DFT results

| Crystal | Symmetry | Functional | Result |
|---|---|---|---|
| orthorhombic TaWO₄ | Cmmm | DFT (PBE) | volume of the unit cell 139.7 Å³; number of atoms in the cell 12; volume per atom 11.64 Å³ |
| EuPb | P4/mmm | r2SCAN meta-GGA | cell volume (2 atoms) 62.28 Å³; volume per atom 31.14 Å³ |